When D03 Co3Fe is calculated with r2SCAN, the colour CIELAB (L*) is 79, the colour CIELAB (a*) is -3 and the colour CIELAB (b*) is 5. We ran r2SCAN shifted to the HSE06 gap on monoclinic caesium dihydrogen phosphate (P21) and found that its onset of direct absorption at 1 per μm is 8.24 eV, its calculated onset above band gap is 1.17 eV, its onset of direct absorption at 10 per μm is 8.99 eV, its direct absorption at 589 nm is 0.00 per μm and its efficiency of an ideal solar cell 0.5 μm thick by direct absorption is 0.0 %. When the (010) facet of orthorhombic lithium metagermanate (Cmc21) (outermost layer O, subsurface 2 Li, from the bulk band edges) is calculated with HSE06, the surface ionization energy is 7.88 eV. We ran HSE06 with spin–orbit coupling on electrons in K3VO(CO3)(O2)2 (Cm) (remark: The electrons are so heavy that they may hop rather than move in bands, which the calculation assumes) and found that its Seebeck coefficient at 900 K (doping 1e+18 per cm³) is -791 μV/K, its Seebeck coefficient at 900 K (doping 1e+19 per cm³) is -592 μV/K, its Seebeck coefficient at 900 K (doping 1e+20 per cm³) is -393 μV/K and its Seebeck coefficient at 900 K (doping 1e+21 per cm³) is -189 μV/K. When C14 Ni3SiTi2 is calculated with r2SCAN, the reflectance (450 nm) is 57 %, the reflectance (550 nm) is 58 %, the reflectance (633 nm) is 57 % and the reflectance (650 nm) is 57 %. When monoclinic As2CuO8Pb2 (C2/m) is calculated with r2SCAN, the electron density of states mass is 7.3 m_e, the effective density of conduction states at 300 K is 5e+20 per cm³, the distance to the next conduction band of its spin is 1.77 eV, the hole mass is 6.3 m_e, the hole density of states mass is 7.7 m_e and the effective density of valence states at 300 K is 5.4e+20 per cm³. We ran r2SCAN+U on CoAlF5 (C2/m) and found that its Neel temperature is 3.8 K, its mean field temperature is 12 K, its Curie Weiss temperature is -12 K, its magnon bandwidth is 2.0 meV, its fastest magnon speed is 1.1 km/s and its slowest magnon speed is 0.24 km/s. When a gallium-on-silicon substitution in tetragonal As4BeSi2Zn (I-4) is calculated with a hydrogen-like model (on r2SCAN's band mass) (remark: a hydrogen-like estimate), the defect's acceptor level, above the valence-band top is 0.05 eV and the defect's deepest level, from the nearer band edge is 0.05 eV. We ran r2SCAN on the (001) facet of tetragonal BaMn4O8 (I4/m) (outermost layer BaMn4O8, subsurface BaMn4O8) and found that its surface energy is 1.30 J/m². We ran r2SCAN on Fe2PdAl3 (Pmmm) and found that its largest atomic moment is 2.15 μB, its magnetisation is 0.00 T, its size of the spin polarisation at Fermi level is 0.00 % and its lead of parallel spins over the best other order is -36 meV per magnetic atom. When cubic CrGaIrRu (F-43m) is calculated with PBEsol (remark: not the ground state), the lattice constant a is 5.965 Å, the density is 12.99 g/cm³, the mean distance to the nearest neighbour is 2.583 Å and the shortest distance between two atoms is 2.583 Å. When hexagonal GaInO7Zn4 (P63/mmc) (biaxial ε_∥ = +2.4%, (0001) plane) is calculated with r2SCAN, the calculated smallest direct gap is 1.515 eV. We ran r2SCAN+rVV10 on glassy Ta15Bi6.1Hf5.7Ti5.1O68.2 (remark: a learned potential made the glass; this method failed its lab check; its conductivities tend to be low) and found that its Allen-Feldman thermal conductivity (100 K) is 0.343 W/(m K), its Allen-Feldman thermal conductivity (150 K) is 0.468 W/(m K), its Allen-Feldman thermal conductivity (200 K) is 0.562 W/(m K), its Allen-Feldman thermal conductivity (250 K) is 0.633 W/(m K), its Allen-Feldman thermal conductivity (400 K) is 0.752 W/(m K) and its Allen-Feldman thermal conductivity (500 K) is 0.791 W/(m K). When tetragonal Ca5Cu2N4 (P4/ncc) is calculated with r2SCAN, the nearest neighbours (Cu–N) is 1.85 Å and the nearest neighbours (Ca–N) is 2.37 Å. When B2 CuTi is calculated with r2SCAN, the states at the Fermi level per eV per atom of its element (Ti 3d) is 0.54 and the states at the Fermi level per eV per atom of its element (Cu 3d) is 0.085. We ran Boltzmann equation in r2SCAN on HfSnO4 (Pmn21) and found that its share of the lattice thermal conductivity that is tunnelling between modes at 300 K by the Boltzmann equation in r2SCAN is 1.62 %, its ratio of the best direction's lattice thermal conductivity to the worst's at 300 K by the Boltzmann equation in r2SCAN is 1.98, its lattice thermal conductivity in its worst direction at 300 K by the Boltzmann equation in r2SCAN is 16.38 W/(m K), its mean width of the phonons, as a share of their frequency, at 300 K by the Boltzmann equation in r2SCAN is 1.07 %, its mean lattice thermal conductivity at 300 K by the Boltzmann equation in r2SCAN is 22.32 W/(m K) and its mean lattice thermal conductivity in r2SCAN at 300 K in grains of 20 nm is 6.9 W/(m K). When a sulfur vacancy in trigonal Ca3S2Se (P-3m1) is calculated with r2SCAN with HSE06 band edges (remark: further charges may be stable), the zero phonon line (electron capture at charge +2) is 1.76 eV, the relaxation energy (electron capture at charge +2) is 0.54 eV, the mean phonon energy (electron capture at charge +2) is 27 meV, the lower bound on the Huang Rhys factor (electron capture at charge +2) is 20.1, the classical barrier to nonradiative capture (electron capture at charge +2) is 0.68 eV and the emission peak if radiative (electron capture at charge +2) is 1.22 eV. When the tetragonal Dy2O2Te (102)/orthorhombic Ca2Si (001) heterojunction is calculated with r2SCAN+rVV10 with HSE06 band edges (remark: 4f levels left out), the valence offset (film less substrate) is -1.59 eV and the conduction offset (film less substrate) is -0.595 eV. We ran r2SCAN on tetragonal B2Co5GaMg2 (P4/mbm) and found that its colour CIELAB (L*) is 75, its colour CIELAB (a*) is 2, its colour CIELAB (b*) is 3 and its colour CIELAB (C*) is 4. When hexagonal B2Rh3Sc (P6/mmm) is calculated with AM05, the density of states within about 0.4 eV of the Fermi level is 0.454 states/eV per atom. When monoclinic lithium vanadium diphosphate (P21) (temp. 300 K) is calculated with r2SCAN+U, the lattice thermal conductivity within one 100 nm grain (a) is 4.0 W/(m K), the lattice thermal conductivity within one 100 nm grain (b) is 3.3 W/(m K) and the lattice thermal conductivity within one 100 nm grain (c) is 3.2 W/(m K). When MnNi2Au (P4/mmm) is calculated with r2SCAN, the electrons per atom (filled shells, Mn 3d) is 5.6, the band centre from the Fermi level (filled shells, Mn 3d) is -2.84 eV, the electrons per atom (filled shells, Ni 3d) is 8.9, the band centre from the Fermi level (filled shells, Ni 3d) is -1.83 eV, the electrons per atom (filled shells, Au 5d) is 9.6 and the band centre from the Fermi level (filled shells, Au 5d) is -5.54 eV. When a silicon-on-aluminum substitution in orthorhombic Al2Ca2Hf2O9 (Pbcn) is calculated with r2SCAN with HSE06 band edges, the emission width at 300 K (hole capture at charge 0) is 0.73 eV. When Ti3Cu4Sn2 (P-62m) is calculated with r2SCAN, the calculated band gap is 0.00 eV. When BaPd2F8 (C2/m) is calculated with r2SCAN, the energy above hull is 106 meV/atom, the cohesive energy is 3.75 eV/atom and the density is 4.81 g/cm³. We ran HSE06 with spin–orbit coupling on CB electrons in monoclinic Bi2OSr4 (P21/m) and found that its highest power factor over relaxation time (300 K) is 0.85 ×10¹⁰ W/(m K² s), its highest power factor over relaxation time (600 K) is 3.6 ×10¹⁰ W/(m K² s) and its highest power factor over relaxation time (900 K) is 9.7 ×10¹⁰ W/(m K² s). When cubic AgGaMgSc (F-43m) is calculated with r2SCAN, the mean Bader basin volume (Sc) is 12.0 Å³, the mean Bader basin volume (Mg) is 6.2 Å³, the mean Bader basin volume (Ag) is 27.7 Å³ and the mean Bader basin volume (Ga) is 28.0 Å³. We ran HSE06 with spin–orbit coupling on the Hg0.375Mg0.625Te/InSb interface, pseudomorphic on InSb(110) and found that its hole barrier from the first layer into the second is -0.841 eV, its calculated first layer's gap is 1.410 eV and its calculated second layer's gap is 0.077 eV. When rhombohedral ordered Cd0.4Hg0.4Zn0.2Se (R3m) (biaxial ε_∥ = -1.2%, (10-10) plane) is calculated with Stillinger-Weber (force field), the lowest optical phonon at the zone centre (negative if imaginary) is 30.25 cm⁻¹. We ran r2SCAN with HSE06 band edges on Cu vacancy in CuScHfS4 (Imma) (in the growth that favours it most) and found that its formation energy with Fermi level at valence band top (charge 0) is 0.73 eV and its formation energy with Fermi level at valence band top (charge -1) is 0.74 eV. We ran r2SCAN on orthorhombic Cu2Ga3Ti (Cmmm) (remark: metallic, and in good metals electrons carry most of the heat) and found that its bulk over shear modulus is 1.96, its longitudinal sound speed is 5.27 km/s, its transverse sound speed is 2.90 km/s, its mean sound speed is 3.24 km/s, its Debye temperature is 400 K and its minimum lattice thermal conductivity is 1.1 W/(m K). When tetragonal Ge2Th3 (P4/mbm) is calculated with r2SCAN, the states at the Fermi level per eV per atom of its element (Th 6d) is 0.92, the states at the Fermi level per eV per atom of its element (Th 5f) is 0.25, the states at the Fermi level per eV per atom of its element (Ge 4s) is 0.017 and the states at the Fermi level per eV per atom of its element (Ge 4p) is 0.14.